crystal; space group; method; result
potassium tin selenide (K2SnSe3); P-1; PET-OMAD-S (machine-learned potential); conventional cell volume (12 atoms) 392.8 Å³
manganese gold nitride (Mn3AuN); P-4m2; PBEsol; "conventional cell volume 58.13 Å³; number of atoms in the cell 5"
rocksalt rubidium hydride; -; revPBE+D3(BJ); "conventional cell volume (Z = 4) 217.5 Å³; volume per atom 27.18 Å³"
GeSi4C4Sn; P3m1; PBEsol; "conventional cell volume 130.6 Å³; number of formula units Z 1"
intermetallic NbWMo2Rh2; Imm2; HSE06; "conventional cell volume 186.0 Å³; number of formula units Z 2"
zinc cadmium telluride (ZnCdTe2); Pmc21; PET-OMAD-S (machine-learned potential); conventional cell volume (8 atoms) 248.1 Å³
Zr4Al2CO; P-3m1; MACE-MPA-0 (machine-learned potential); "conventional cell volume 134.3 Å³; number of atoms in the cell 8"
AlVC2; P3m1; PET-OMat-S (machine-learned potential); conventional cell volume (Z = 2) 90.81 Å³
BaLaCuSe3; Pnma; r2SCAN; conventional cell volume (Z = 4) 675.8 Å³
hcp Ir; P63/mmc; r2SCAN; "conventional cell volume 28.72 Å³; number of atoms in the cell 2"
gallium titanium nitride (GaTiN2); P3m1; r2SCAN; "conventional cell volume (Z = 20) 831.2 Å³; volume per atom 10.39 Å³"
NaPt2Zn3; P6/mmm; r2SCAN; "conventional cell volume 103.0 Å³; number of formula units Z 1"